Simulation summary

Calculations on Ca2YC6 (I4/mmm) with r2SCAN yield a formation energy of -0.20 eV atom⁻¹.
With r2SCAN, we obtain for Rb2K2IrO4 (C2/m) a formation energy of -1.36 eV atom⁻¹.
With r2SCAN, we obtain for Sc3Nb2C4 (C2/m) a formation energy of -0.66 eV atom⁻¹.
Calculations on Ti2NbCN2 (Imm2) with r2SCAN yield a formation energy of -1.47 eV atom⁻¹.
Calculations on Sc4P3 (I-43d) with r2SCAN yield a formation energy of -1.46 eV atom⁻¹.
Calculations on Ni9Hf7Ti2 (Cm) with PBEsol yield a formation energy of -0.41 eV atom⁻¹.
Calculations on MoBC (Cmcm) with r2SCAN yield a formation energy of 0.25 eV atom⁻¹.
Calculations on Cs2TlSb (Fm-3m) with r2SCAN+rVV10 yield a formation energy of -0.24 eV atom⁻¹.
Calculations on FeCo4Zn (Cmmm) with r2SCAN yield a formation energy of -0.05 eV atom⁻¹.
With r2SCAN, we obtain for La2OsPtP2O2 (P-4m2) a formation energy of -2.09 eV atom⁻¹.
Calculations on InAl2AsSb2 (P3m1) with BEEF-vdW yield a formation energy of -0.16 eV atom⁻¹.
Calculations on Li2ThTe3 (C2/m) with r2SCAN+rVV10 yield a formation energy of -1.29 eV atom⁻¹.
With r2SCAN, we obtain for FrTcF6 (R-3m) a formation energy of -2.60 eV atom⁻¹.
With HSE06, we obtain for LuC8 (P6/mmm) (remark: doubtful: it includes the strain energy of another functional's geometry) a formation energy of 0.03 eV atom⁻¹.
Calculations on Sr6Y2Al4O15 (C2) with r2SCAN yield a formation energy of -3.35 eV atom⁻¹.
With PET-OMAD-S (machine-learned potential), we obtain for 1T-niobium ditelluride (remark: doubtful: it includes the strain energy of another functional's geometry) a formation energy of -0.43 eV atom⁻¹.
Calculations on TiP2 (titanium diphosphide) (C2/m) (without spin polarization) with r2SCAN+rVV10 yield a formation energy of -0.73 eV atom⁻¹.
With r2SCAN, we obtain for Ni3RuSi2 (Pmc2_1) a formation energy of -0.54 eV atom⁻¹.
With r2SCAN, we obtain for YIrZn2 (Pnma) a formation energy of -0.58 eV atom⁻¹.
Calculations on BaSe3 (barium triselenide) (P4/mbm) with r2SCAN yield a formation energy of -1.14 eV atom⁻¹.
Calculations on C17H17FO2 (P-1) with r2SCAN+rVV10 yield a formation energy of -0.19 eV atom⁻¹.
With r2SCAN-L, we obtain for Hf3Mo2Pd (P4/mmm) (remark: doubtful: it includes the strain energy of another functional's geometry) a formation energy of -0.28 eV atom⁻¹.
Calculations on Ti3Ir3Al2 (R3m) with r2SCAN yield a formation energy of -0.96 eV atom⁻¹.
Calculations on monoclinic chromium trichloride with revPBE+D3 (remark: D3 may have made this false) yield a formation energy of -1.31 eV atom⁻¹. Experiment gives CrCl3 (C2/m) a formation enthalpy of -136.2 kcal/mol (violet form).
With r2SCAN, we obtain for Ba2Pd6SiP (R-3m) a formation energy of -0.79 eV atom⁻¹.
With r2SCAN, we obtain for Ba2AgAu4Zn3 (P-4m2) a formation energy of -0.51 eV atom⁻¹.
With PET-OMat-S (machine-learned potential), we obtain for Co3Zn (R-3m) a formation energy of 0.03 eV atom⁻¹.
With optB88-vdW, we obtain for CaRhSn3 (I4mm) (remark: doubtful: it includes the strain energy of another functional's geometry) a formation energy of -0.43 eV atom⁻¹.
Calculations on TiSnS2Se2 (Imm2) with PET-OMat-S (machine-learned potential) yield a formation energy of -0.73 eV atom⁻¹.
With r2SCAN, we obtain for W2RuC (P6_3/mmc) a formation energy of 0.13 eV atom⁻¹.
Calculations on Pt9Ga3B4 (P-62c) with r2SCAN yield a formation energy of -0.44 eV atom⁻¹.
With r2SCAN+rVV10, we obtain for KCrP2Se7 (C2) a formation energy of -0.51 eV atom⁻¹.